## Cu-Be compound Cu$_{2}$Be [Pnma, orthorhombic], no spin
r2SCAN results
shear modulus of elasticity: 69 GPa
E-modulus: 181 GPa